Simulation summary

| crystal | symmetry | functional | first-order pressure coefficient of the electronic gap [meV/GPa] | calculated band gap volume deformation potential [eV] | calculated aV (lowest direct gap) [eV] | bulk modulus [GPa] |
|---|---|---|---|---|---|---|
| C6H6N4O8 | P-1 | r2SCAN+rVV10 | -25.5 | 0.46 | 0.90 | 18.1 |
| monoclinic Cd2Sn2AsP3 | C2 | r2SCAN+rVV10 | 72.5 | -4.71 | -4.71 | 64.9 |